- Mg2InSbN4 (No. 31), temp. 600 K: r2SCAN percentage ratio of third-order to harmonic forces under classical thermal sampling 22, percent 4-phonon contribution to τ⁻¹ of heat-carrying phonons 8, coherence contribution to lattice thermal conductivity in percent 1
- C4H8N10O6 (P-1): r²SCAN+rVV10 theoretical lowest direct bandgap 2.41 eV
- CsCuF4 (No. 140): r2SCAN NN Cu–F separation 1.75 angstrom, NN Cs–F separation 3.01 angstrom
- Pd(111)/anatase-structured TiO2(101) interface: r²SCAN+rVV10 (remark: this method failed a lab check: a work of adhesion's change between two substrates) work of separation 0.93 J m-2, metal–substrate work of adhesion Wa (not exceeding 2σ_metal) 0.93 J m-2, contact angle 120 deg
- KNa2LiRh2O6 (No. 12): r2SCAN effective mass of holes at 7° to the a-axis 2.0 m_e, effective hole mass parallel to b 2.7 m_e, hole mass 7° off the ab-plane normal 5.7 m_e
- (101) LaRh2Si2 surface (No. 139), terminated by Si over Rh: r2SCAN work function φ 4.68 eV
- MgZnGe (No. 129): HSE06 theoretical band gap 0.00 eV
- ullmannite-type IrSbSe (P213), (001) surface, 9.3 Å film: HSE12 surface EA 4.44 eV